Simulation summary

the aluminum tantalum nitride AlTa3N6 (Cm, #8) was studied in r2SCAN meta-GGA, where its cell volume equals 273.4 Å³ and its number of atoms in the cell equals 20. Within r2SCAN meta-GGA, Sc3MgZn8 (R3m) is found to have a cell volume (hexagonal axes) of 591.5 Å³ and a number of formula units Z of 3. the cesium silver neodymium chloride Cs2AgNdCl6 (Fm-3m, #225) was studied in r2SCAN+rVV10, where its cell volume (40 atoms) equals 1260 Å³ and its volume per atom equals 31.49 Å³. Within SevenNet-l3i5 (machine-learned potential), the beryllium zinc telluride BeZn4Te5 (I-4, #82) is found to have a cell volume (20 atoms) of 564.9 Å³ and a volume per atom of 28.25 Å³. intermetallic YNi3Ga2 (P6/mmm, #191) was studied in r2SCAN meta-GGA, where its cell volume (6 atoms) equals 87.72 Å³ and its volume per atom equals 14.62 Å³. Within r2SCAN meta-GGA, SmMg4Tl5 (P4/m) is found to have a cell volume of 247.0 Å³ and a number of atoms in the cell of 10. BaSr(CN2)Cl2 (Cm, #8) was studied in r2SCAN meta-GGA, where its cell volume (14 atoms) equals 322.8 Å³ and its volume per atom equals 23.06 Å³. Within r2SCAN meta-GGA, AgCuB2Se4 (I-4, #82) is found to have a cell volume of 289.0 Å³, a number of atoms in the cell of 16 and a volume per atom of 18.06 Å³. Ta2Si (ditantalum silicide) (I4/mcm, #140) was studied in HSE06 hybrid DFT, where its cell volume equals 191.9 Å³ and its number of formula units Z equals 4. Within PBE+D3(BJ), HfZrBr4Cl4 (P2) is found to have a cell volume of 300.5 Å³, a number of formula units Z of 1 and a volume per atom of 30.05 Å³. Within vdW-DF-cx, alpha-tungsten monoboride (I4_1/amd, #141) is found to have a cell volume (16 atoms) of 165.4 Å³. Pb2GeSn (P3m1) was studied in DFT (PBE), where its cell volume (4 atoms) equals 147.0 Å³. the strontium magnesium manganese hydride SrMg2MnH8 (P-3m1, #164) was studied in r2SCAN meta-GGA, where its cell volume (12 atoms) equals 117.4 Å³. GaAl (Cm) was studied in MACE-MPA-0 (machine-learned potential), where its cell volume equals 207.2 Å³, its number of formula units Z equals 6 and its volume per atom equals 17.27 Å³. intermetallic Hf2Pt9In (P4/mmm, #123) was studied in DFT (PBEsol), where its cell volume (12 atoms) equals 189.6 Å³ and its volume per atom equals 15.80 Å³. Within PET-OMat-S (machine-learned potential), Ga5AlAs6 (Pm) is found to have a cell volume of 285.3 Å³ and a number of formula units Z of 1.